- orthorhombic Hf2CaSrO6 (Pmc21, orthorhombic): r²SCAN+SOC valence-band spin splitting Δv 14 meV, valence-band linear Rashba/Dresselhaus spin-splitting coefficient 0.23 eV Å, CB split-off energy 0.24 eV, magnitude of the conduction-band spin splitting 0.00 meV, spin-splitting strength α in the conduction band 0.11 eV Å
- cubic GaIrVLi (F-43m, cubic): r²SCAN+SOC valence-band spin splitting Δv 130 meV, magnitude of the conduction-band spin splitting 0.00 meV
- orthorhombic SbO2F (Pnna, orthorhombic): r²SCAN+SOC valence-band spin splitting Δv 0.00 meV, valence-band linear Rashba/Dresselhaus spin-splitting coefficient 0.00 eV Å, magnitude of the conduction-band spin splitting 0.00 meV, spin-splitting strength α in the conduction band 0.00 eV Å
- trigonal Ba2O2H2ICl (P3m1, trigonal): r²SCAN+SOC valence-band spin splitting Δv 0.00 meV, magnitude of the conduction-band spin splitting 0.00 meV